Calculated properties

| formula | symmetry | case | functional | remark | result |
|---|---|---|---|---|---|
| Ba2PdAu3Al4 | P-4m2 | - | DFT-r2SCAN | - | C_abs/V of a small sphere in water (400–700 nm) 26 μm²/μm³; C_abs/V of a small sphere in water (700–1350 nm) 4.7 μm²/μm³ |
| CuNi7Sn8 | P-3m1, #164 | - | DFT-r2SCAN | - | K_0 121 GPa |
| CdHgMg2Se4(0 1 0) surface | Cm, #8 | 8.6 Å thick layer | DFT-r2SCAN | - | surface ionization potential (IP) 6.19 eV |
| Er2O4SSi | Cmce, #64 | 600 K | DFT-r2SCAN | - | phonon frequency at 50% of cumulative κ_lat (grain size 100 nm) 59 cm^-1; phonon frequency at 90% of cumulative κ_lat (grain size 100 nm) 299 cm^-1 |
| IrO6SrTi | P312, #149 | - | DFT-r2SCAN | - | formation energy relative to the convex hull 39 meV atom⁻¹; cohesive energy per atom 5.60 eV atom⁻¹; theoretical density 5.68 g/cm^3; DFT+SOC formation energy -2.208 eV atom⁻¹ |
| Cu4GaGe | Imma, #74 | - | DFT-r2SCAN | - | abs(C_Q) for Ge 51.4 MHz; highest Ge NQR frequency 8.08 MHz |
| GaInSSe | Pmn2_1, #31 | - | DFT-r2SCAN | doubtful: it relaxed to a cell whose proportions differ from the given one's by over 8% | mean atomic volume 24.8 Å^3/atom |
| RhRu6V5 | Immm, #71 | - | DFT-r2SCAN | - | C_abs/V of a small sphere in water (400–700 nm) 5.8 μm²/μm³; C_abs/V of a small sphere in water (700–1350 nm) 2.4 μm²/μm³ |